Computed values

Task: estimate the r²SCAN+rVV10 result for ZrPd₂Te₄ (P-3m1, trigonal).
Answer: cell volume V 165.2 Å³ and number of formula units Z 1

Task: estimate the PET-OMat-S (machine-learned potential) result for ZnHgS₂ (P3m1, trigonal).
Answer: cell volume V 93.68 Å³ and number of atoms in the cell 4

Q: What does GFN1-xTB (tight binding) give for Ge3Sn (P3m1)?
A: The cell volume V is 104.5 Å³, the number of formula units Z is 1 and the volume per atom is 26.13 Å³.

Q: What does r²SCAN+rVV10 give for NbVO5 (Pnma)?
A: The cell volume V is 458.9 Å³ and the number of formula units Z is 4.